{"compound": "rhombohedral Zr₃In₂Pb₃C₂", "space_group": "R-3m, #166", "method": "DFT-r2SCAN", "ΔE_f [eV/atom]": -0.51}
{"compound": "rhombohedral Hf₂Al₄C₅", "space_group": "R-3m, #166", "method": "DFT-PBE", "ΔE_f [eV/atom]": -0.38}
{"compound": "Hg2Sb4O5Br4", "space_group": "C2/c", "method": "DFT-r2SCAN", "ΔE_f [eV/atom]": -1.05}
{"compound": "hexagonal LaPdP", "space_group": "P6₃/mmc, #194", "method": "DFT-PBE", "ΔE_f [eV/atom]": -1.32}
{"compound": "La3Mn2Fe2Si4", "space_group": "I-4m2", "method": "DFT-r2SCAN", "ΔE_f [eV/atom]": -0.52}
{"compound": "tetragonal SrCo₂BP", "space_group": "I4mm, #107", "method": "r2SCAN+rVV10", "ΔE_f [eV/atom]": -0.57}
{"compound": "Ti2NbC2N", "space_group": "I4mm", "method": "DFT-PBEsol", "ΔE_f [eV/atom]": -1.16}
{"compound": "tetragonal BaPt₃P", "space_group": "P4mm, #99", "method": "DFT-r2SCAN", "ΔE_f [eV/atom]": -0.85}
{"compound": "orthorhombic Li₂TlLuO₄", "space_group": "Pmc2₁, #26", "method": "DFT-r2SCAN", "ΔE_f [eV/atom]": -2.22}
{"compound": "chalcopyrite ZnSiN₂", "method": "DFT-PBE", "ΔE_f [eV/atom]": -0.75}
{"compound": "monoclinic Ca₂VReO₆", "space_group": "P2₁/c, #14", "method": "DFT-r2SCAN", "ΔE_f [eV/atom]": -2.68}
{"compound": "Y3CI3", "space_group": "P-31m", "method": "DFT-r2SCAN", "ΔE_f [eV/atom]": -1.16}